Simulation summary

r2SCAN predicts that BaP3NO11 (P21/c) has a r2SCAN gap without SOC of 3.62 eV.
r2SCAN predicts that AgScS2 (R-3m) has a r2SCAN gap without SOC of 1.71 eV.
r2SCAN predicts that SrSn2F6 (C2/c) has a r2SCAN gap without SOC of 4.04 eV.
r2SCAN predicts that BiZnO3 (R3) has a r2SCAN gap without SOC of 0.82 eV.
r2SCAN predicts that C11H10ClNO2S (P-1) has a r2SCAN gap without SOC of 3.90 eV.